LiPd2Be13B2 (space group P-6m2) by DFT-r2SCAN -> cell volume 154.1 Å³, number of atoms in the cell 18
MnLiCl3 (space group C2/m) by r²SCAN+U+rVV10 -> volume of the conventional unit cell (20 atoms) 411.6 Å³, volume per atom 20.58 Å³
beta-TiAl2O5 by DFT-HSE06 -> unit cell volume (32 atoms) 323.2 Å³
HfCa6Se5S3 (space group Fmm2) by DFT-r2SCAN -> conventional cell volume 1569 Å³, number of formula units Z 4
antiperovskite Ca3NBi (space group Pm-3m) by DFT-PBEsol -> volume of the unit cell 114.0 Å³, number of atoms in the cell 5
PdSiS3 (space group C2/m) by r²SCAN+rVV10 -> unit cell volume 414.6 Å³, number of atoms in the cell 20
ScTa2Ga4 (space group I4/mmm) by DFT-r2SCAN -> unit cell volume 239.4 Å³, number of atoms in the cell 14
HfPt4Se9Te (space group P3m1) by r²SCAN+rVV10 -> volume of the unit cell 336.3 Å³, number of atoms in the cell 15, volume per atom 22.42 Å³